{"compound": "AgIn₄", "space_group": "I4/m", "method": "r²SCAN", "energy above hull [meV/atom]": 80, "cohesive energy [eV/atom]": 2.45, "states at Fermi level [per eV per atom]": 0.42, "unenhanced Sommerfeld coefficient [mJ/(mol K²)]": 5.00, "density [g/cm³]": 7.90}